1. GdPuCl6 (C2): r2SCAN+rVV10 sizes of spin moments (with spin-orbit coupling, Gd) 6.91 μB, sizes of spin moments (with spin-orbit coupling, Pu) 4.54 μB, net spin moment (with spin-orbit coupling) 2.11 μB per formula unit
2. a-Al2O3 with a crystalline Ta3Nb metal gate, interfacial oxygen 2 nm⁻²: r2SCAN (remark: a learned potential made the glass; this method failed its lab check) effective work function 3.935 eV
3. Ti2Pt (I4/mmm): r2SCAN density 10.15 g/cm³, energy above competing phases 52 meV/atom, cohesive energy 5.76 eV/atom, states at Fermi level 0.52 per eV per atom
4. CaY2Ge4O12 (P4/nbm): r2SCAN+rVV10 net moment 0.00 μB per atom
5. rock-salt CaO (Fm-3m), O vacancy: HSE06 (remark: further charges may be stable) transition level above valence band (+2/+1) 2.13 eV, transition level below conduction band (+2/+1) 3.18 eV, transition level above valence band (+1/0) 3.87 eV, transition level below conduction band (+1/0) 1.44 eV
6. Ba2AuS3 (Immm): r2SCAN+rVV10 plasma frequency 2.93 eV, rms Fermi velocity 11.2 ×10⁵ m/s, resistivity times mean free path 63.9 ×10⁻¹⁶ Ω m², lowest plasma frequency 0.28 eV, highest plasma frequency 5.06 eV, resistivity times mean free path along best axis 21.5 ×10⁻¹⁶ Ω m²
7. YCu3P2 (C2/m): r2SCAN interband ε2 (0.5 eV) 11, interband ε2 (0.75 eV) 13, interband ε2 (1 eV) 15, interband ε2 (1.25 eV) 17, interband ε2 (1.5 eV) 19, interband ε2 (2 eV) 18
8. KNaTl2O2 (Cm), (010)-oriented surface, film 7.1 angstroms in thickness: PBEsol surface ionization energy 3.81 eV
9. Sb2Al2NAs3 (P-4m2): r2SCAN density of states within about 0.2 eV of the Fermi level 0.407 states/eV per atom
10. Ca3In2Si3O12 garnet, silicon antisite on the indium site, in the growth regime where the defect forms most readily: r2SCAN with HSE06 band edges (remark: further charges may be stable) formation energy with Fermi level at valence band top (charge +1) -2.06 eV, formation energy with Fermi level at valence band top (charge -1) 9.46 eV
11. C20H12MnN2O4 (C2/c): r2SCAN+rVV10 nearest neighbours (H–C) 1.08 Å, nearest neighbours (C–O) 1.26 Å, nearest neighbours (N–C) 1.33 Å, nearest neighbours (C–C) 1.36 Å, nearest neighbours (Mn–O) 2.09 Å
12. BaSr2Mg (C2/m), neutral strontium antisite on the barium site, 32-atom supercell: r2SCAN+SOC density of states within about 0.4 eV of the Fermi level 1.104 states/eV per atom
13. NiPd5 (Cmmm): r2SCAN cohesive energy 4.18 eV/atom, density 11.4 g/cm³
14. AgAu3Zn4 (R-3m): r2SCAN elastic constant (C11) 184 GPa, elastic constant (C12) 107 GPa, elastic constant (C13) 87.7 GPa, elastic constant (C33) 198 GPa, elastic constant (C44) 20.0 GPa, elastic constant (C14) -21.6 GPa
15. Ta3S5 (P1): r2SCAN elastic constant (C44) 66.0 GPa, elastic constant (C55) 77.2 GPa, elastic constant (C66) 62.3 GPa, elastic constant (C14) 6.6 GPa, elastic constant (C15) -0.7 GPa, elastic constant (C16) 2.7 GPa
16. ZnP3O9 (Cc): r2SCAN vibrational free energy (50 K) 91 meV/atom, vibrational free energy (100 K) 90 meV/atom, vibrational free energy (200 K) 81 meV/atom, vibrational free energy (298 K) 66 meV/atom, vibrational free energy (600 K) -11 meV/atom, vibrational free energy (1000 K) -164 meV/atom
17. MnIn2Se3S (P1): r2SCAN+rVV10 bulk over shear modulus 2.09, longitudinal sound speed 3.39 km/s, transverse sound speed 1.83 km/s, mean sound speed 2.05 km/s, Debye temperature 203 K, minimum lattice thermal conductivity 0.44 W/(m K)
18. La2BiO2 (I4/mmm): PBEsol net moment 0.00 μB per atom
19. CsAmTe2 (R-3m): r2SCAN+rVV10 volume 40.9 Å³ per atom
20. Rb2BaThSe4 (P2/m): r2SCAN+D3(BJ)-ATM+SOC energy of formation -1.97 eV per atom
21. YPtIn6 (P4/mmm): r2SCAN shear modulus 19.8 GPa, Young's modulus 54.2 GPa, Poisson ratio 0.37, density 8.21 g/cm³, hydrostatic bulk modulus 68.7 GPa, universal anisotropy index 0.26
22. Mg3Zn3Mn2Mo7ON14 (P3m1), temperature: 300: r2SCAN (remark: without scattering by spins) mean lattice thermal conductivity with one isotope of each element at 300 K by the Boltzmann equation in r2SCAN 20.30 W/(m K)
23. amorphous Hf0.47Si0.39Al0.14O1.93: r2SCAN+rVV10 (remark: a learned potential made the glass) density 5.655 g/cm³, Young's modulus 102.071 GPa, mean coordination of the cations 5.054, mean bond length 1.917 Å, formation energy -3.315 eV/atom
24. HgBiSb (C2/m): r2SCAN+rVV10 field gradient Vzz (Bi) -8.15 ×10²¹ V/m², field gradient's asymmetry (Bi) 0.31, quadrupole coupling size (Bi) 83.1 MHz, highest NQR line (Bi) 13.7 MHz, field gradient Vzz (Sb) 3.59 ×10²¹ V/m², field gradient's asymmetry (Sb) 0.09